DFT results

rev-vdW-DF2 run on CdCl2-type CdBr2 (space group R-3m), +1.2% biaxial strain parallel to (0001) finished: strain normal to the (0001) plane = -1.000 %